Calculated properties

| formula | symmetry | functional | result |
|---|---|---|---|
| Mg1 Ru1 Si1 | Fmmm, #69 | r²SCAN | conventional cell volume 401.5 Å³; number of formula units Z 8; volume per atom 16.73 Å³ |
| hcp rhodium metal | - | PBE | conventional cell volume 28.38 Å³; number of atoms in the cell 2 |